* Ba3(BO3)P in P6_3/mmc, antisite P on the O sublattice (PO): r2SCAN with HSE06 band edges (remark: further charges may be stable) E_CBM - E(+3/+1) 2.15 eV, E(+1/-1) - E_VBM 0.92 eV, E_CBM - E(+1/-1) 1.35 eV
* amorphous InGaZnO4, Mn on Ga's site, mean over sites: DFT-HSE06 (remark: this method failed its lab check; a learned potential made the glass) E_CBM - E(+2/+1) 2.49 eV, E(+1/0) - E_VBM 1.37 eV, E_CBM - E(+1/0) 1.32 eV
* Na4GeO4 in P-1, C incorporated on the O sublattice (CO), lattice site 2i, frac. coords [0.35, 0.85, 0.93]: r2SCAN with HSE06 band edges E_CBM - E(+4/+3) 3.79 eV, E(+1/0) - E_VBM 2.67 eV, E_CBM - E(+1/0) 1.99 eV
* CaV2O6 in C2/m, antisite vanadium on the Ca sublattice: DD-RSH-CAM (remark: further charges may be stable) E_CBM - E(+3/+2) 6.09 eV, E(+2/+1) - E_VBM 2.56 eV, E_CBM - E(+2/+1) 3.85 eV
* alpha-Mg2V2O7, antisite Mg on the vanadium sublattice (Mg_V), Wyckoff 4e, x = 0.36, y = 0.74, z = 0.03: r2SCAN with HSE06 band edges (remark: further charges may be stable) E_CBM - E(-2/-3) 1.25 eV